Formula, Symmetry, System, Theory, Result
B2Ca2InIr5, P4/mbm, -, r²SCAN, plasma frequency ωp 4.33 eV; rms Fermi velocity ⟨v_F²⟩^(1/2) 6.89 ×10⁵ m/s; ρ0λ product 18.9 ×10⁻¹⁶ Ω m²; minimum plasma frequency 4.05 eV; Drude plasma energy (maximum over directions) 4.85 eV; resistivity × MFP along the best axis 15.4 ×10⁻¹⁶ Ω m²
O3TaTi, Pmn21, -, r2SCAN+U, mean atomic volume 11.3 Å³ per atom
LaCu2Si3, P6/mmm, -, MACE-MPA-0 (machine-learned potential), lowest Γ-point phonon frequency excluding acoustic modes (imaginary reported as negative) 98.43 cm-1
Co3RhSe8, C2/m, -, r2SCAN+rVV10, optical absorption per unit volume of a small spherical particle in water between 400 and 700 nm 17 μm²/μm³; optical absorption per unit volume of a small spherical particle in water between 700 and 1350 nm 7.0 μm²/μm³
TiFeRhPt, I-4m2, -, r²SCAN, average interband contribution to Im(ε) in the 800–2500 nm range 23
Ti5PdPt4, P4/mmm, -, r²SCAN, worst-axis ρ0λ 10.8 ×10⁻¹⁶ Ω m²
BaAgTeCl, P4/nmm, -, r2SCAN+rVV10, mean net atomic charge of Ag from Bader analysis 0.09 e; mean net atomic charge of Ba from Bader analysis 1.51 e; mean net atomic charge of Te from Bader analysis -0.80 e; mean net atomic charge of Cl from Bader analysis -0.80 e
AlCaH5, P21/c, -, r²SCAN, average QTAIM atomic volume of Ca 13.1 Å3; average QTAIM atomic volume of Al 4.5 Å3; average QTAIM atomic volume of H 10.3 Å3
Hg2Sr, Imma, -, r²SCAN, T_lum (film thickness 10 nm) 34 %; width of the hyperbolic region 0.00 eV; average interband contribution to Im(ε) in the 800–2500 nm range 29
Ir2Mg3PtY3, P-62m, -, r²SCAN, elastic constant C11 138 GPa; elastic constant C12 68.7 GPa; elastic constant C13 81.2 GPa; elastic constant C33 130 GPa; elastic constant C44 45.9 GPa
Mo2Se3Te, P-6m2, at a temperature of 600 K, r2SCAN+rVV10, intragrain lattice thermal conductivity along a for a grain size of 100 nm 12 W/m·K; intragranular κ_lat along the b axis (grain size 100 nm) 12 W/m·K; phonon thermal conductivity in the c direction inside one 100 nm grain 0.30 W/m·K
LiO2Ta, R3m, -, PBEsol, formation energy per atom -2.44 eV/atom
V2CAs, P63/mmc, "neutral V vacancy, V-rich", r²SCAN, E_f 3.00 eV
Al9La3Pd2, Immm, -, r²SCAN, D(EF) 0.33 per eV per atom
Al3P2As, C222, -, GFN1-xTB (tight binding), bulk elastic modulus 69 GPa
O3PbZr, Cm, -, GW (G₀W₀@r2SCAN), calculated band-gap energy 4.02 eV